Simulation summary

ZrTi2NbSi8 (Pmm2) by PBEsol → cell volume (Z = 1) 176.3 Å³